First-principles data

crystal, symmetry, case, method, result, expt.
MnWCl₅, "P2, monoclinic", -, r2SCAN+U, D_calc 3.64 g cm⁻³; energy relative to competing phases 66 meV atom⁻¹, -
SnI2Cl6, Cm, -, rev-vdW-DF2, D_calc 2.97 g cm⁻³; energy relative to competing phases 44 meV atom⁻¹, -
KOH·H2O, Pmm2, -, r2SCAN+rVV10, D_calc 1.85 g cm⁻³; energy relative to competing phases 44 meV atom⁻¹; cohesive energy 3.56 eV per atom, -
Tl2WO4, C2/m, -, DFT-PBE, D_calc 7.15 g cm⁻³; energy relative to competing phases -165 meV atom⁻¹; cohesive energy 5.21 eV per atom, Tl2WO4 (hexagonal): density 7.854 g/cm³
CrAs2O7, P-1, -, r2SCAN+U, D_calc 3.90 g cm⁻³; energy relative to competing phases 19 meV atom⁻¹, -
Nb6O12I7, C2/m, -, r2SCAN+rVV10, D_calc 4.42 g cm⁻³; energy relative to competing phases 30 meV atom⁻¹; cohesive energy 5.51 eV per atom, -
K₃AsI, "P6̄m2, hexagonal", nonmagnetic calculation, r2SCAN+rVV10, D_calc 2.57 g cm⁻³; cohesive energy 2.26 eV per atom; D(EF) 0.299 per eV per atom, -
La₄OsI₄, "C2/c, monoclinic", -, DFT-r2SCAN, D_calc 5.97 g cm⁻³; energy relative to competing phases 65 meV atom⁻¹; cohesive energy 4.41 eV per atom, -
K₂MgNbF₆, "Fm3̄m, cubic", -, DFT-r2SCAN, D_calc 3.55 g cm⁻³; energy relative to competing phases 182 meV atom⁻¹; cohesive energy 4.59 eV per atom, -
Mn₂FeReO₆, "P1, triclinic", -, r2SCAN+U, D_calc 6.65 g cm⁻³; energy relative to competing phases 60 meV atom⁻¹, -
Hf₃GeN, "Cmcm, orthorhombic", -, DFT-r2SCAN, D_calc 12.85 g cm⁻³; energy relative to competing phases -20 meV atom⁻¹; cohesive energy 6.83 eV per atom; D(EF) 0.40 per eV per atom, -
CeOsPN, P4/nmm, -, DFT-r2SCAN, D_calc 9.46 g cm⁻³; energy relative to competing phases -17 meV atom⁻¹; cohesive energy 6.23 eV per atom; D(EF) 0.25 per eV per atom, -
LiPbIrF₆, "P312, trigonal", -, DFT-r2SCAN, D_calc 6.69 g cm⁻³; energy relative to competing phases 38 meV atom⁻¹; cohesive energy 4.12 eV per atom, -
Hg₆(PF₆)Te₄F₃, "P3m1, trigonal", -, DFT-r2SCAN, D_calc 6.20 g cm⁻³; energy relative to competing phases 34 meV atom⁻¹; cohesive energy 2.61 eV per atom, -
Tm₂S₃, "R3̄c, rhombohedral", -, DFT-PBE, D_calc 5.89 g cm⁻³; energy relative to competing phases 20 meV atom⁻¹, "Tm2S3 (Ho2S3 type, P21/m): density 6.27 g/cm³"
beta-Ca, -, -, DFT-r2SCAN, D_calc 1.54 g cm⁻³; energy relative to competing phases 16 meV atom⁻¹, "density 1.52 g/cm³ (bcc, 753 K)"